Calculated properties

| formula | space group | method | ideal switching field [MV/cm] |
|---|---|---|---|
| ZnTl<sub>2</sub>I<sub>4</sub> | P2<sub>1</sub> | a switching path (energies and Berry phases in r2SCAN) | 3.8 |
| BiLiSe<sub>2</sub> | Fdd2 | a switching path (energies and Berry phases in r2SCAN+D4) | 0.2 |